monoclinic PbGeSe3 (space group P2/m) by rev-vdW-DF2 => unit cell volume (Z = 2) 252.0 Å³, volume per atom 25.20 Å³
orthorhombic La2WMoN6 (space group Pmm2) by r2SCAN+rVV10 => unit-cell volume 132.5 Å³, number of formula units Z 1
MnFe3B3 (space group Pnma) by DFT (r2SCAN) => unit cell volume (Z = 4) 242.2 Å³
tetragonal LiY3Te4 (space group I4/mmm) by r2SCAN+rVV10 => volume of the unit cell 456.3 Å³, number of formula units Z 2
rhombohedral In3GaO6 (space group R-3) by r2SCAN+rVV10 => volume of the conventional unit cell (hexagonal axes) 726.0 Å³, number of formula units Z 6, volume per atom 12.10 Å³
pyrochlore Ca2Ru2O7 by DFT (r2SCAN) => unit cell volume (Z = 8) 1060 Å³, volume per atom 12.05 Å³
hexagonal Ru2Co (space group P63/mmc) by optPBE-vdW => volume of the unit cell (6 atoms) 78.10 Å³
trigonal Sn2SSe3 (space group P-3m1) by PBE+D3(BJ) => cell volume 297.4 Å³, number of formula units Z 2, volume per atom 24.78 Å³
rhombohedral ZrTiN2 (space group R-3m) by DFT (r2SCAN) => volume of the unit cell (hexagonal axes) 129.4 Å³, number of formula units Z 3, volume per atom 10.78 Å³
orthorhombic WMoRu5Ir (space group Amm2) by DFT (r2SCAN) => volume of the unit cell 225.0 Å³, number of atoms in the cell 16, volume per atom 14.06 Å³
trigonal CsAgPbF6 (space group P312) by optB88-vdW (remark: doubtful: it relaxed to a cell whose proportions differ from the given one's by over 8%) => unit cell volume (9 atoms) 197.5 Å³
BaFe2S4 (space group I422) by DFT (r2SCAN) => unit cell volume (Z = 2) 347.3 Å³, volume per atom 24.81 Å³
tetragonal Cu3NbSe4 (space group I-42m) by vdW-DF-cx => unit-cell volume (Z = 2) 334.4 Å³, volume per atom 20.90 Å³
cubic CsRbTeBr6 (space group F-43m) by PET-OMAD-S (machine-learned potential) => unit cell volume (36 atoms) 1256 Å³, volume per atom 34.88 Å³
rhombohedral Ga2CO (space group R-3m) by r2SCAN50 => unit cell volume (hexagonal axes, Z = 6) 253.2 Å³
orthorhombic Hf4IrZn3 (space group Pmmm) by hybrid DFT (HSE06) => unit cell volume (Z = 1) 142.7 Å³
rhombohedral SrFeSb2O6 (space group R3) by DFT (PBEsol) => unit-cell volume (hexagonal axes, Z = 3) 434.8 Å³, volume per atom 14.49 Å³
CoCO2Br2 (space group I-42d) by r2SCAN+rVV10 => volume of the unit cell 538.3 Å³, number of formula units Z 4
cubic K2PbCuBr6 (space group Fm-3m) by DFT (PBEsol) => conventional cell volume 1259 Å³, number of formula units Z 4
monoclinic Ca4PBiBrCl (space group P2/m) by DFT (LDA) => unit cell volume (8 atoms) 215.8 Å³
monoclinic MgAl2SiN4 (space group Pc) by r2SCAN+rVV10 => unit-cell volume (Z = 2) 167.4 Å³, volume per atom 10.46 Å³
tetragonal RbCuTe (space group P4/nmm) by r2SCAN+rVV10 => volume of the conventional unit cell (Z = 2) 171.2 Å³
rhombohedral Al5P3Bi2 (space group R3m) by hybrid DFT (HSE06) => unit cell volume (hexagonal axes, 30 atoms) 738.0 Å³
cubic TiTa2Mo (space group F-43m) by DFT (r2SCAN) => volume of the unit cell 271.3 Å³, number of formula units Z 4